DFT (r2SCAN) gives LiNbWO6 in P-42_1m, tetragonal a hole self-trapping energy of 0.36 eV and a hole polaron level above the VBM of 1.33 eV.